First-principles data

compound  space group  case  method  remark  specific surface energy [J/m²]  measured
Ti₂Mo₂C₃  C2/m  (311̄) slab  r2SCAN meta-GGA  -  1.99  -
Mn₂SnO₆  Pbcn  (311) slab  r2SCAN meta-GGA  -  1.43  -
RuPS  P2₁3  (110) slab  r²SCAN+rVV10  -  1.13  -
CuNiSc₄S₈  F4̄3m  (111) slab  r2SCAN meta-GGA  -  0.74  -
Ca₅MgMn₁₁BeP₁₂  P1  (101̄) slab  r2SCAN meta-GGA  -  1.16  -
Ti4Mo3Co  R-3m  (10-14) surface  r2SCAN meta-GGA  -  2.42  -
cerium nitride  Fm3̄m  (100) slab  r2SCAN meta-GGA  -  0.90  -
zinc orthostannate  P4₁22  (210) slab  r2SCAN meta-GGA  -  1.40  -
corundum-type gallium oxide  -  (101̄7) slab  r2SCAN meta-GGA  -  1.49  -
Cs2LiVO4  Cmc21  (110) surface, ending in Cs over O and O  r2SCAN meta-GGA  -  0.40  -
Gd2CuO4  Cmce  (100) surface, ending in half a plane of CuO2 over Gd  r2SCAN meta-GGA  -  1.37  -
Hf3Ti3C5O  Cm  (10-1) surface  r2SCAN meta-GGA  -  1.71  -
SrV4O9  P4/n  (001) surface, ending in Sr over 4 O and 4 V  r²SCAN+U  -  0.49  -
SrCaMgP₂  Cmc2₁  (010) slab  r²SCAN+rVV10  -  1.05  -
ScCo₄In  F4̄3m  (211) slab  r2SCAN meta-GGA  -  1.97  -
ScZr3Cu4  P4/mmm  (110) surface, 11.3 Å film  SevenNet-0 (machine-learned potential)  -  1.31  -
Pb₃MoO₆  P2₁/m  (011) slab  r2SCAN meta-GGA  -  0.32  -
Y15WO18(O2)7  Cm  (001) surface  r2SCAN meta-GGA  perhaps lowered by a distortion  0.85  -
Nb₂ReB₂  P4/mbm  (201) slab  r2SCAN meta-GGA  -  3.11  -
ErNi₃Al₉  R32  (101̄1) slab, without spin polarization  r2SCAN meta-GGA  -  1.73  -
K₂MnI₅  I4mm  (100) slab, 12.5 Å thick  SevenNet-l3i5 (machine-learned potential)  -  0.02  -
Hf₂TaIr  P4/mmm  (110) slab, 9.2 Å thick  SevenNet-l3i5 (machine-learned potential)  -  1.44  -
ordered YTe₀.₅S₀.₅  R3m  (011̄5) slab  r²SCAN+rVV10  -  0.94  -
Mg₂₆Cd₉SnTe₃₆  P4̄m2  (111) slab  r2SCAN meta-GGA  -  0.44  -
Hf3SiC2  P63/mmc  (10-11) surface  r2SCAN meta-GGA  -  2.31  -
zinc-blende GaAs  F-43m  (110) surface  r²SCAN+rVV10  -  0.86  surface energy = 0.86 J/m² (zinc-blende, (110) face)
W₁₅MnB₁₆  C2  (100) slab  r2SCAN meta-GGA  -  3.29  -
Ba₂SbSnP  P2₁/m  (010) slab, 6.9 Å thick  GGA-PBEsol  -  0.46  -
RbAlS₃  Cc  (110) slab  r2SCAN meta-GGA  -  0.11  -
LaBiO₄  C2/c  (021) slab  r2SCAN meta-GGA  -  0.71  -
VRuB₄  Pmmn  (012) slab  r2SCAN meta-GGA  -  3.02  -
Ag3Al4  R-3m  (10-11) surface, 7.6 Å film  GGA-PBEsol  -  1.07  -